Simulation summary

| formula | space group | functional | result |
|---|---|---|---|
| K8PuO6 | R-3 | r2SCAN+rVV10 | single-crystal elastic constant C11 50.7 GPa; single-crystal elastic constant C12 17.5 GPa; single-crystal elastic constant C13 4.3 GPa; single-crystal elastic constant C33 27.3 GPa; single-crystal elastic constant C44 0.7 GPa; single-crystal elastic constant C14 0.1 GPa |
| Sr2Mn2O5 | Pbam | r2SCAN+U | single-crystal elastic constant C44 84.6 GPa; single-crystal elastic constant C55 93.4 GPa; single-crystal elastic constant C66 86.2 GPa |
| K3SbTe3 | P213 | r2SCAN+rVV10 | single-crystal elastic constant C11 24.9 GPa; single-crystal elastic constant C12 7.4 GPa; single-crystal elastic constant C44 6.9 GPa |
| Cs2RbBAs2 | C2/c | r2SCAN+rVV10 | single-crystal elastic constant C46 0.4 GPa |
| CaV5O7 | P21/c | r2SCAN+U | single-crystal elastic constant C44 73.8 GPa; single-crystal elastic constant C55 86.0 GPa; single-crystal elastic constant C66 80.9 GPa; single-crystal elastic constant C15 -32.9 GPa; single-crystal elastic constant C25 29.4 GPa; single-crystal elastic constant C35 11.3 GPa |
| C9H12N2O2S | P21 | r2SCAN+rVV10 | single-crystal elastic constant C11 23.0 GPa; single-crystal elastic constant C12 7.5 GPa; single-crystal elastic constant C13 7.4 GPa; single-crystal elastic constant C22 17.3 GPa; single-crystal elastic constant C23 9.5 GPa; single-crystal elastic constant C33 30.2 GPa |
| La2MgMoO6 | P-1 | r2SCAN+U | single-crystal elastic constant C44 80.8 GPa; single-crystal elastic constant C55 69.2 GPa; single-crystal elastic constant C66 50.6 GPa; single-crystal elastic constant C14 19.4 GPa; single-crystal elastic constant C15 -3.1 GPa; single-crystal elastic constant C16 -8.1 GPa |
| CaAl12Si4O27 | P-3 | r²SCAN | single-crystal elastic constant C11 421 GPa; single-crystal elastic constant C12 140 GPa; single-crystal elastic constant C13 121 GPa; single-crystal elastic constant C33 418 GPa; single-crystal elastic constant C44 137 GPa; single-crystal elastic constant C14 -3.8 GPa |
| Ta3Mo13 | Amm2 | r²SCAN | single-crystal elastic constant C44 96.7 GPa; single-crystal elastic constant C55 157 GPa; single-crystal elastic constant C66 95.3 GPa |
| gamma-aluminium oxyhydroxide | Cmc21 | r2SCAN+rVV10 and r2SCAN | single-crystal elastic constant C11 362 GPa; single-crystal elastic constant C12 20.9 GPa; single-crystal elastic constant C13 91.4 GPa; single-crystal elastic constant C22 133 GPa; single-crystal elastic constant C23 75.1 GPa; single-crystal elastic constant C33 332 GPa |
| Sr4SeS3 | Pm-3m | r2SCAN+rVV10 | single-crystal elastic constant C11 122 GPa; single-crystal elastic constant C12 17.3 GPa; single-crystal elastic constant C44 26.1 GPa |
| HfCu2As2 | P-3m1 | r²SCAN | single-crystal elastic constant C11 205 GPa; single-crystal elastic constant C12 83.5 GPa; single-crystal elastic constant C13 81.2 GPa; single-crystal elastic constant C33 186 GPa; single-crystal elastic constant C44 37.3 GPa; single-crystal elastic constant C14 13.3 GPa |
| CuMnGaS4 | P4122 | r²SCAN | single-crystal elastic constant C11 160 GPa; single-crystal elastic constant C12 45.5 GPa; single-crystal elastic constant C13 69.4 GPa; single-crystal elastic constant C33 136 GPa; single-crystal elastic constant C44 57.1 GPa; single-crystal elastic constant C66 33.7 GPa |
| Li3TaO4 | P2/c | r²SCAN | single-crystal elastic constant C44 96.4 GPa; single-crystal elastic constant C55 94.3 GPa; single-crystal elastic constant C66 34.6 GPa; single-crystal elastic constant C15 -3.0 GPa; single-crystal elastic constant C25 -2.6 GPa; single-crystal elastic constant C35 -5.5 GPa |
| Sc2Zr3Al3 | Pm | r²SCAN | single-crystal elastic constant C46 23.1 GPa |
| CuScOTe | P4/nmm | r²SCAN | single-crystal elastic constant C11 183 GPa; single-crystal elastic constant C12 50.0 GPa; single-crystal elastic constant C13 50.9 GPa; single-crystal elastic constant C33 140 GPa; single-crystal elastic constant C44 19.0 GPa; single-crystal elastic constant C66 43.7 GPa |
| Sc2GaP | Cmcm | r²SCAN | single-crystal elastic constant C11 115 GPa; single-crystal elastic constant C12 60.8 GPa; single-crystal elastic constant C13 75.9 GPa; single-crystal elastic constant C22 174 GPa; single-crystal elastic constant C23 38.5 GPa; single-crystal elastic constant C33 160 GPa |
| Ir3Te2Se4 | C2/m | r²SCAN | single-crystal elastic constant C44 60.6 GPa; single-crystal elastic constant C55 77.0 GPa; single-crystal elastic constant C66 57.2 GPa; single-crystal elastic constant C15 11.3 GPa; single-crystal elastic constant C25 -6.3 GPa; single-crystal elastic constant C35 21.3 GPa |
| VCr2Rh9 | P4/mmm | r²SCAN | single-crystal elastic constant C11 379 GPa; single-crystal elastic constant C12 172 GPa; single-crystal elastic constant C13 173 GPa; single-crystal elastic constant C33 375 GPa; single-crystal elastic constant C44 185 GPa; single-crystal elastic constant C66 191 GPa |
| CaYPdPt | Amm2 | r²SCAN | single-crystal elastic constant C11 114 GPa; single-crystal elastic constant C12 71.3 GPa; single-crystal elastic constant C13 68.9 GPa; single-crystal elastic constant C22 105 GPa; single-crystal elastic constant C23 47.7 GPa; single-crystal elastic constant C33 119 GPa |
| Yb2Ni3B6 | Cmmm | r²SCAN | single-crystal elastic constant C44 141 GPa; single-crystal elastic constant C55 166 GPa; single-crystal elastic constant C66 137 GPa |
| Gd5Lu3O12 | I212121 | r2SCAN and HSE06 | single-crystal elastic constant C11 218 GPa; single-crystal elastic constant C12 112 GPa; single-crystal elastic constant C13 112 GPa; single-crystal elastic constant C22 220 GPa; single-crystal elastic constant C23 113 GPa; single-crystal elastic constant C33 222 GPa |
| Pr2SnS5 | Pbam | r²SCAN | single-crystal elastic constant C11 113 GPa; single-crystal elastic constant C12 37.8 GPa; single-crystal elastic constant C13 60.5 GPa; single-crystal elastic constant C22 95.5 GPa; single-crystal elastic constant C23 72.6 GPa; single-crystal elastic constant C33 153 GPa |
| NaVH3BP2O10 | C2/c | r2SCAN+U | single-crystal elastic constant C11 104 GPa; single-crystal elastic constant C12 26.0 GPa; single-crystal elastic constant C13 24.0 GPa; single-crystal elastic constant C22 116 GPa; single-crystal elastic constant C23 72.2 GPa; single-crystal elastic constant C33 144 GPa |